Calculated properties

According to PET-MAD-S 1.6 (machine-learned potential), Nb10Pb7 (P-31m) has a volume of the conventional unit cell (17 atoms) of 361.7 Å³ and a volume per atom of 21.28 Å³.
According to r2SCAN+rVV10, Ga2PbTe (I-42d) has a volume of the conventional unit cell of 493.9 Å³ and a number of atoms in the cell of 16.
At the rev-vdW-DF2 level, C4F4N4S3SeSn4 (Pm) shows a volume of the conventional unit cell of 394.9 Å³ and a number of formula units Z of 1.
According to r2SCAN, P2Zn (I4122) has a volume of the conventional unit cell of 222.4 Å³ and a number of atoms in the cell of 12.
According to Stillinger-Weber (force field), Cd2SSe (P-4m2) has a volume of the conventional unit cell of 104.9 Å³ and a number of formula units Z of 1.
According to r2SCAN, Ge2NdRu2 (I4/mmm) has a volume of the conventional unit cell (Z = 2) of 182.8 Å³.
At the r2SCAN+rVV10 level, Cl8MoNb (C2) shows a volume of the conventional unit cell of 474.0 Å³ and a number of atoms in the cell of 20.
According to r2SCAN, BiLiMg (R-3m) has a volume of the conventional unit cell (hexagonal axes) of 469.0 Å³ and a number of formula units Z of 6.